Computed values

Compound; Symmetry; Theory; Result
CdZnSn2Sb4; No. 40; MACE-MPA-0 (machine-learned potential); "cell volume V (32 atoms) 1093 Å³; volume per atom 34.16 Å³"
Sr3Fe2RhO9; No. 123; r2SCAN+U; cell volume V (15 atoms) 176.2 Å³